DFT results

At the anisotropic Eliashberg theory in r²SCAN level, LaZnAl3 (space group I4mm, tetragonal) shows a T_c (anisotropic Eliashberg, r2SCAN, any SOC correction included) of 0.0 K.